We ran r2SCAN on Zr2Pd3Au3 [R32] and found that its nearest neighbours (Pd–Au) is 2.59 Å and its nearest neighbours (Zr–Pd) is 2.88 Å. We ran HSE06 on BiIn4N2P [P3m1, no. 156] and found that its lowest optical phonon at the zone centre (negative if imaginary) is 13.52 cm⁻¹. When I6MgPa [C2/m, no. 12] is calculated with r2SCAN+rVV10, the nearest neighbours (Mg–I) is 2.91 Å and the nearest neighbours (Pa–I) is 2.99 Å. When CdPd [P4/mmm, no. 123] is calculated with r2SCAN, the plasma frequency is 7.17 eV, the rms Fermi velocity is 12.0 ×10⁵ m/s, the resistivity times mean free path is 11.8 ×10⁻¹⁶ Ω m², the lowest plasma frequency is 6.32 eV, the highest plasma frequency is 8.63 eV and the resistivity times mean free path along best axis is 8.55 ×10⁻¹⁶ Ω m².